Calculated properties

compound & symmetry & method & unit cell volume (Z = 1) [Å³] \\
\hline
triclinic Ti$_8$FeCo$_3$In$_4$ & P1, no. 1 & PET-OMAD-S (machine-learned potential) & 259.5 \\